Computed values

Task: estimate the r2SCAN+rVV10 result for a film of Pm-3m LaZn(110) on Cm ScAl3N4(010) [wurtzite (11-20)].
Answer: shortest distance across 2.08 Å and interface dipole 0.17 eV

Q: What does r2SCAN+rVV10 give for a film of Fm-3m NbN(100) on R-3m RbTbS2(10-14)?
A: The shortest distance across is 2.38 Å and the interface dipole is 0.56 eV.

Q: What does r2SCAN+rVV10 give for P63/mmc Ti2AlC(0001) on F-43m CuBr(110)?
A: The shortest distance across is 2.52 Å and the interface dipole is 0.53 eV.

Q: What does r2SCAN+rVV10 give for a film of Fd-3m ZnGa2O4(100) on Ibam SiSe2(010)?
A: The shortest distance across is 1.66 Å.